formula & space group & case & theory & remark & result \\
\hline
HfP$_{2}$S$_{7}$ & Fddd, No. 70 & - & r2SCAN+rVV10 & - & volume 23.7 Å³ per atom \\
CoIrNiTi (100) surface & Pmmm, No. 47 & CoIr-terminated, with TiNi beneath & DFT (r2SCAN) & - & work function 4.74 eV \\
GaMgSnY & Pmmm, No. 47 & - & DFT (r2SCAN) & - & mean Bader charge (Y) 1.43 e; mean Bader charge (Mg) 1.39 e; mean Bader charge (Ga) -1.21 e; mean Bader charge (Sn) -1.61 e \\
Ag$_{3}$AuF$_{12}$ & P$\bar{1}$, No. 2 & - & DFT (r2SCAN) & - & mean Bader basin volume (Ag) 14.4 Å³; mean Bader basin volume (Au) 11.5 Å³; mean Bader basin volume (F) 14.6 Å³ \\
Sc2TiZnN & P4/mmm & - & DFT (r2SCAN) & - & calculated band gap 0.00 eV \\
CCr$_{2}$V & Cmcm, No. 63 & - & DFT (r2SCAN) & - & plasma frequency 3.59 eV; rms Fermi velocity 2.60 ×10⁵ m/s; resistivity times mean free path 10.8 ×10⁻¹⁶ Ω m²; lowest plasma frequency 2.82 eV; highest plasma frequency 4.45 eV; resistivity times mean free path along best axis 7.56 ×10⁻¹⁶ Ω m² \\
Au$_{3}$Ho$_{3}$Sb$_{4}$ & I$\bar{4}$3d, No. 220 & evaluated at temperature T = 300 K & DFT (r2SCAN) & - & median free path (heat carriers) 39 nm; median speed (heat carriers) 1.8 km/s; median lifetime (heat carriers) 24 ps \\
AgLaO$_{4}$Ru & Pmc2$_{1}$, No. 26 & - & r2SCAN+U & - & magnetic moment 0.00 μB per atom \\
AlPtTa & F$\bar{4}$3m, No. 216 & p-type conduction & r2SCAN + spin-orbit coupling & The undoped crystal's own electrons and holes change the coefficient by 10 μV/K or more up to 10¹⁸ per cm³ at 600 K and up to 10¹⁹ at 900 K, and the second set's often at heavier doping and lower temperature too. Those values hang on the gap, and on giving electrons and holes the same relaxation time. HSE06 gives these bands a gap of 1.12 eV & Seebeck coefficient at 300 K (doping 1e+18 per cm³) 568 μV/K; Seebeck coefficient at 300 K (doping 1e+19 per cm³) 370 μV/K; Seebeck coefficient at 300 K (doping 1e+20 per cm³) 184 μV/K; Seebeck coefficient at 300 K (doping 1e+21 per cm³) 44 μV/K \\
RbAu4Sb4 & P42/nmc & - & r2SCAN+rVV10 & - & volume 25.8 Å³ per atom \\
Sc2HfRh3Ge3 & Amm2 & - & DFT (r2SCAN) & - & elastic constant (C44) 81.1 GPa; elastic constant (C55) 82.4 GPa; elastic constant (C66) 88.9 GPa \\
wollastonite-type calcium metagermanate (10$\bar{1}$) surface & - & - & DFT (r2SCAN) & - & surface ionization energy 5.97 eV \\
NiAs-type IrSn & - & - & DFT (r2SCAN) & - & percent change of axes for 1 percent of volume (a) 0.39; percent change of axes for 1 percent of volume (c) 0.21 \\
Au$_{2}$BaCdZn & F222, No. 22 & - & DFT (r2SCAN) & without LO-TO splitting & highest zone-center phonon 130 cm⁻¹ \\
Br$_{6}$Ga$_{2}$Hf & P$\bar{3}$1m, No. 162 & - & r2SCAN+rVV10 & - & formation energy -1.10 eV per atom \\
Co3Mn(PO4)4 & Pm & - & hybrid DFT (HSE06) & - & calculated band gap 2.21 eV \\
Au$_{2}$LaSn$_{2}$ & P4/nmm, No. 129 & - & DFT (r2SCAN) & - & density 10.4 g/cm³ \\
InSbO$_{4}$ (indium antimonate) & I4$_{1}$md, No. 109 & temperature: 300 & Boltzmann equation in PET-MAD, on a structure that the potential relaxed and DFT didn't & - & mean lattice thermal conductivity at 300 K by the Boltzmann equation in a learned potential 16.96 W/(m K); lattice thermal conductivity in its best direction at 300 K by the Boltzmann equation in a learned potential 23.02 W/(m K); lattice thermal conductivity in its worst direction at 300 K by the Boltzmann equation in a learned potential 13.93 W/(m K); ratio of the best direction's lattice thermal conductivity to the worst's at 300 K by the Boltzmann equation in a learned potential 1.65; mean lattice thermal conductivity with one isotope of each element at 300 K by the Boltzmann equation in a learned potential 17.02 W/(m K); mean width of the phonons, as a share of their frequency, at 300 K by the Boltzmann equation in a learned potential 1.06 % \\
MgO$_{12}$Zr$_{6}$ & R$\bar{3}$, No. 148 & - & DFT (r2SCAN) & - & field gradient Vzz (Mg) 1.48 ×10²¹ V/m²; field gradient's asymmetry (Mg) 0.00; quadrupole coupling size (Mg) 7.12 MHz; highest NQR line (Mg) 2.14 MHz; field gradient Vzz (Zr) 5.46 ×10²¹ V/m²; field gradient's asymmetry (Zr) 0.76 \\
non-crystalline Ta$_{15.8}$Ti$_{10.1}$Bi$_{5.7}$O$_{68.4}$ & - & - & r2SCAN+rVV10 & a learned potential made the glass & electronic dielectric constant 4.94; static dielectric constant 26.0 \\
Mn3FeSn2(PO4)6 & P1 & - & r2SCAN+U & - & site moments (Fe) -3.96 μB \\
AuC$_{2}$Li (11$\bar{2}$0) surface & P$\bar{6}$m2, No. 187 & 16.9 Å thick film & hybrid DFT (HSE06) & - & surface ionization energy 6.72 eV \\
Br$_{5}$Cl$_{2}$Cs$_{3}$Tl$_{2}$ & I4/mmm, No. 139 & - & r2SCAN+rVV10 & - & daylight through a 10 nm film 86 %; width of hyperbolic range 0.49 eV; mean interband ε2 from 800 to 2500 nm 1.2 \\
KO$_{5}$PuRb$_{2}$ & Immm, No. 71 & - & r2SCAN+U & - & energy above hull 6 meV/atom; density 5.14 g/cm³ \\
Cs$_{3}$CuF$_{9}$Hg$_{2}$ & C2/m, No. 12 & - & r2SCAN+U & - & magnetic moment 0.00 μB per atom \\
GaIrPdZn & F$\bar{4}$3m, No. 216 & - & DFT (r2SCAN) & - & wavelength (dip in reflectance) 590 nm; reflectance (dip in reflectance) 49 % \\
MoSi4C5 & P3m1 & - & MACE-MPA-0 (machine-learned potential) & - & shear modulus (Hill average) 111.3 GPa; Young's modulus (Hill average) 279.9 GPa; elastic constant C11 368.3 GPa; elastic constant C12 98.54 GPa; elastic constant C13 97.33 GPa; elastic constant C33 410.4 GPa \\
K2LiGaF6 & Fm-3m & - & DD-r2SCANH & - & calculated smallest direct gap 12.98 eV \\
CdSe(10$\bar{1}$0) (P6$_{3}$mc) on top of La$_{2}$Si$_{2}$O$_{7}$(100) (P2$_{1}$/c) & - & - & r2SCAN+rVV10 & - & work of separation 0.573 J/m²; shortest distance across 2.27 Å; interface dipole 2.48 eV \\
CaMgSiO$_{4}$ (calcium magnesium orthosilicate) & Pnma, No. 62 & - & DFT (r2SCAN) & - & electron mass (along a) 0.43 m_e; electron mass (along c) 0.44 m_e; electron mass (along b) 0.45 m_e \\
AlSiAsSe & P3m1 & at 300 K & r2SCAN+rVV10 & - & frequency below which heat is carried (50%) 69 cm-1; frequency below which heat is carried (90%) 126 cm-1 \\
In$_{5}$La$_{3}$Ni & P$\bar{6}$2m, No. 189 & - & DFT (r2SCAN) & metallic, and in good metals electrons carry most of the heat & bulk over shear modulus 1.73; longitudinal sound speed 3.83 km/s; transverse sound speed 2.19 km/s; mean sound speed 2.43 km/s; Debye temperature 242 K; minimum lattice thermal conductivity 0.51 W/(m K) \\